Q: What does r²SCAN+U and HSE06 give for triclinic BaFe2P2O8 (P1, no. 1) (remark: signs depend on the cell's orientation)?
A: The piezoelectric stress coefficient e21 is -0.04 C/m², the piezoelectric stress coefficient e22 is -0.03 C/m², the piezoelectric stress coefficient e23 is -0.04 C/m², the piezoelectric stress coefficient e24 is -0.23 C/m², the piezoelectric stress coefficient e25 is -0.03 C/m² and the piezoelectric stress coefficient e26 is 0.21 C/m².

Q: What does HSE06 give for rhombohedral W2NbB6 (R-3m, no. 166)?
A: The heat of formation is -0.33 eV atom⁻¹.

Task: estimate the r2SCAN result for rhombohedral Ti2CN (R-3m, no. 166).
Answer: crystallographic density Dx 5.16 g/cm³, formation energy with respect to competing phases 8 meV/atom, cohesive energy 6.94 eV atom⁻¹ and total DOS at the Fermi energy 0.33 per eV per atom

Q: What does optB88-vdW give for orthorhombic MnWO4 (Cmmm, no. 65)?
A: The magnetic moment per atom is 0.00 μB per atom.

Task: estimate the r²SCAN+rVV10 result for hexagonal C(0001) on cubic VN(100).
Answer: work of separation 0.510 J m-2, shortest interfacial contact distance 3.25 Å and Φ(C) − Φ(VN) 0.317 eV

Task: estimate the r2SCAN result for tetragonal AgMoHf (P4/nmm, no. 129).
Answer: reflectivity (450 nm) 57 %, reflectivity (550 nm) 56 %, reflectivity (633 nm) 55 % and reflectivity (650 nm) 54 %

Task: estimate the PBEsol result for monoclinic InCdCuS3 (Cm, no. 8).
Answer: lowest zone-centre optic mode frequency (negative when imaginary) 54.49 cm⁻¹

Task: estimate the r2SCAN result for the (110) surface of TiW (Cmmm).
Answer: vacuum work function 4.26 eV

Task: estimate the r2SCAN result for monoclinic Ba5Zn2B4O12F2 (C2/c, no. 15).
Answer: elastic stiffness C46 0.1 GPa

Task: estimate the r2SCAN result for amorphous Si69Y17La14 oxynitride with 60% N (remark: a learned potential made the glass).
Answer: static relative permittivity 13.4

Q: What does r²SCAN+rVV10 give for triclinic C9H16ClCuNO8 (P-1, no. 2)?
A: The K/G is 3.21, the compressional wave velocity is 4.28 km/s, the transverse speed of sound is 2.01 km/s, the average elastic wave velocity vm is 2.26 km/s, the ΘD is 318 K and the lower limit of lattice thermal conductivity is 1.0 W m⁻¹ K⁻¹.

Q: What does r²SCAN+rVV10 give for the triclinic NbSb3O7 (1-11) surface (P-1, no. 2)?
A: The surface energy is 0.52 J m-2.

Q: What does r2SCAN give for tetragonal AlPt5P (P4/mmm, no. 123)?
A: The atomic volume is 14.9 Å3/atom.

Task: estimate the r2SCAN result for tetragonal Pd4YMg3 (P4/mmm, no. 123).
Answer: lattice constant a 4.659 Å, length of lattice vector c 6.377 Å, crystallographic density Dx 7.046 g/cm³ and average nearest-neighbour interatomic distance 2.795 Å

Task: estimate the PBEsol+DMFT result for rhombohedral Al3CoW2 (R-3m, no. 166).
Answer: maximum long-time d-shell magnetic moment in the paramagnetic phase 0.089 μ_B, maximum short-time (τ = 0) d-shell moment 1.343 μ_B and ratio of the quasiparticle effective mass to the band mass 1.169

Task: estimate the r2SCAN result for CaAlB3O7 (Cmme) (at 300 K).
Answer: median phonon mean free path for heat conduction 21 nm, κ-weighted median phonon speed 4.9 km/s and median lifetime of heat-carrying phonons 4.5 ps